{"compound": "MnWO3F2", "space_group": "Cmcm, orthorhombic", "method": "PBE+U", "magnetic moment per formula unit [μB]": 0.00}
{"compound": "Ruddlesden-Popper Ca3Ru2O7", "method": "r2SCAN", "remark": "the magnetic order is undecided", "magnetic moment per formula unit [μB]": 4.00}
{"compound": "Ni-Pd-Pt compound NiPd6Pt", "space_group": "P4/mmm, tetragonal", "method": "r2SCAN", "magnetic moment per formula unit [μB]": 3.49}
{"compound": "Co3Al3Cr2O12", "space_group": "R-3", "method": "r2SCAN+U", "magnetic moment per formula unit [μB]": 0.00}
{"compound": "Co-Li-In compound Co4LiIn3", "space_group": "P4/mmm, tetragonal", "method": "OFR2", "remark": "another spin order may be lower", "magnetic moment per formula unit [μB]": 3.85}
{"compound": "Pb2RuTaO6 (lead ruthenium tantalum oxide)", "space_group": "Pmm2, orthorhombic", "method": "PBEsol", "remark": "another spin order may be lower", "magnetic moment per formula unit [μB]": 0.61}
{"compound": "Ce2Zn2Al4SiGe", "space_group": "Amm2, orthorhombic", "method": "HSE06", "remark": "another spin order may be lower", "magnetic moment per formula unit [μB]": 1.90}
{"compound": "PbMnSi2O6", "space_group": "C2, monoclinic", "method": "r2SCAN+U", "magnetic moment per formula unit [μB]": 0.00}
{"compound": "Ru-Co compound RuCo", "space_group": "Pm, monoclinic", "method": "RPBE", "remark": "another spin order may be lower", "magnetic moment per formula unit [μB]": 0.92}
{"compound": "AgNO3", "space_group": "P63/m, hexagonal", "method": "r2SCAN", "magnetic moment per formula unit [μB]": 0.00}
{"compound": "AlTaO4", "space_group": "Pbcn", "method": "HSE06", "magnetic moment per formula unit [μB]": 0.00}
{"compound": "Sr3Ga2O6 (strontium gallium oxide)", "space_group": "I4/mmm, tetragonal", "method": "r2SCAN", "magnetic moment per formula unit [μB]": 0.00}
{"compound": "SrNpTiO6 (strontium neptunium titanium oxide)", "space_group": "P-31c, trigonal", "method": "r2SCAN+U", "magnetic moment per formula unit [μB]": 1.00}
{"compound": "KAgMo6S6 (potassium silver molybdenum sulfide)", "space_group": "P-6, hexagonal", "method": "r2SCAN", "magnetic moment per formula unit [μB]": 0.00}
{"compound": "GaReI6 (gallium rhenium iodide)", "space_group": "P6322, hexagonal", "method": "r2SCAN+rVV10", "magnetic moment per formula unit [μB]": 0.00}
{"compound": "Ta2Te3Se", "space_group": "P-6m2, hexagonal", "method": "r2SCAN+rVV10", "magnetic moment per formula unit [μB]": 1.49}